CsKAgScCl6 (P4/nmm)
functional: PET-MAD-S 1.6 (machine-learned potential)
unit cell volume (Z = 2): 559.9 Å³
volume per atom: 27.99 Å³

HfNi4S4 (I-42m)
functional: DFT (LDA)
unit cell volume (Z = 2): 281.6 Å³
volume per atom: 15.64 Å³

Na3CrP2 (Ibam)
functional: r2SCAN+rVV10
unit cell volume: 517.9 Å³
number of atoms in the cell: 24
volume per atom: 21.58 Å³

Ca2AlSi (Amm2)
functional: DFT-PBEsol
unit cell volume (8 atoms): 201.9 Å³
volume per atom: 25.24 Å³

In2GaSb2As (P3m1)
functional: SevenNet-0 (machine-learned potential)
unit cell volume: 192.3 Å³
number of atoms in the cell: 6

Mo4Cr3WMn4Si4 (P-43m)
functional: SevenNet-l3i5 (machine-learned potential)
unit cell volume: 202.9 Å³
number of formula units Z: 1

ordered CdS0.6Se0.4 (Imm2)
functional: DFT-r2SCAN
unit cell volume (20 atoms): 534.1 Å³

Sr3Ca3RhPd2 (Pnma)
functional: DFT-r2SCAN
unit cell volume (36 atoms): 1046 Å³